We ran a learned potential, on slabs that it relaxed and DFT didn't on cubic Zr<sub>3</sub>Ta<sub>3</sub>N (space group Fd-3m, #227) and found that its average surface energy of the equilibrium crystal shape from slabs relaxed with a machine-learned potential rather than DFT is 2.273 J/m^2, its area fraction of the dominant facet family in the Wulff shape (MLIP-relaxed slabs, no DFT relaxation) is 41 %, its flatness of the Wulff construction from slabs optimized with a machine-learned interatomic potential and not with DFT is 1, its elongation of the Wulff construction from slabs optimized with a machine learning interatomic potential but not with DFT is 1 and its sphericity Ψ of the Wulff construction from slabs optimized with a machine-learned interatomic potential and not with DFT is 0.97.

When ScCrGe2 (space group Pbam) is calculated with a learned potential, on slabs that it relaxed and DFT didn't, the average surface energy of the equilibrium crystal shape from slabs relaxed with a machine-learned potential rather than DFT is 1.71 J/m^2, the area fraction of the dominant facet family in the Wulff shape (MLIP-relaxed slabs, no DFT relaxation) is 24 %, the flatness of the Wulff construction from slabs optimized with a machine-learned interatomic potential and not with DFT is 1.03, the elongation of the Wulff construction from slabs optimized with a machine learning interatomic potential but not with DFT is 1.08 and the sphericity Ψ of the Wulff construction from slabs optimized with a machine-learned interatomic potential and not with DFT is 0.96.